DFT results

crystal; space group; functional; excess of the least direct gap over the band gap by DD-r2SCANH [eV]
SrSi2O5; Cmce; DD-r²SCANH with spin-orbit coupling; 0.00
zinc uranate; P21/c; DD-r²SCANH with spin-orbit coupling; 0.07
Cs2MgP2S6; P21/c; DD-r²SCANH with spin-orbit coupling; 0.18
GaSiTe; R-3m; DD-r²SCANH with spin-orbit coupling; 0.46